compound, space group, theory, remark, magnetic moment per formula unit [μB]
Ni2BiS (nickel bismuth sulfide), #129, DFT (r2SCAN), -, 0.00
Bi2RuFeO6, R3, DFT (LDA), not the ground state, 3.88
Hg2SnBr6, C2/m, r2SCAN+rVV10, -, 0.00
Fr2AgMoCl6, Fm-3m, r2SCAN+U+rVV10, -, 0.00
Cs3Ga2SiAsTe5, #2, r2SCAN+rVV10, -, 0.00
L11 NiCu, R-3m, optB86b-vdW, doubtful, 0.12
Lu2ReC2 (lutetium rhenium carbide), #62, DFT (r2SCAN), -, 0.00
ZnBeSi2N4, #7, hybrid DFT (HSE06), -, 0.00